Task: estimate the r2SCAN result for Pa2ZnAl3 [P63/mmc].
Answer: R at λ = 450 nm 56 %, R at λ = 550 nm 57 %, R at λ = 633 nm 63 % and R at λ = 650 nm 64 %

Q: What does r2SCAN+rVV10 give for La₃SbAs₂ [Immm]?
A: The R at λ = 450 nm is 35 %, the R at λ = 550 nm is 33 %, the R at λ = 633 nm is 34 % and the R at λ = 650 nm is 35 %.

Task: estimate the r2SCAN result for AlZn₁₁Mg [C2/m].
Answer: R at λ = 450 nm 82 %, R at λ = 550 nm 81 %, R at λ = 633 nm 81 % and R at λ = 650 nm 81 %

Task: estimate the r2SCAN result for NiPt3 [Pmm2].
Answer: R at λ = 450 nm 63 %, R at λ = 550 nm 69 %, R at λ = 633 nm 72 % and R at λ = 650 nm 73 %

Q: What does r2SCAN give for InAgLi₂ [F-43m]?
A: The R at λ = 450 nm is 59 %, the R at λ = 550 nm is 89 %, the R at λ = 633 nm is 92 % and the R at λ = 650 nm is 92 %.

Q: What does r2SCAN give for IrSc₆As₂ [P-62m]?
A: The R at λ = 450 nm is 32 %, the R at λ = 550 nm is 38 %, the R at λ = 633 nm is 49 % and the R at λ = 650 nm is 50 %.

Task: estimate the r2SCAN result for Zr₂Sc₃S₈ [C2/m].
Answer: R at λ = 450 nm 34 %, R at λ = 550 nm 31 %, R at λ = 633 nm 27 % and R at λ = 650 nm 26 %

Task: estimate the r2SCAN result for Ga₇AuSr₂ [P4mm].
Answer: R at λ = 450 nm 58 %, R at λ = 550 nm 58 %, R at λ = 633 nm 61 % and R at λ = 650 nm 60 %

Q: What does r2SCAN give for ZrBa₂O₃ [Immm]?
A: The R at λ = 450 nm is 23 %, the R at λ = 550 nm is 24 %, the R at λ = 633 nm is 22 % and the R at λ = 650 nm is 22 %.

Task: estimate the r2SCAN result for ZrRh5P [P4/mmm].
Answer: R at λ = 450 nm 55 %, R at λ = 550 nm 51 %, R at λ = 633 nm 50 % and R at λ = 650 nm 50 %

Q: What does r2SCAN give for Be₁₃Pr [Fm-3c]?
A: The R at λ = 450 nm is 42 %, the R at λ = 550 nm is 45 %, the R at λ = 633 nm is 46 % and the R at λ = 650 nm is 46 %.

Task: estimate the r2SCAN result for V3B3C [Cmcm].
Answer: R at λ = 450 nm 50 %, R at λ = 550 nm 57 %, R at λ = 633 nm 57 % and R at λ = 650 nm 58 %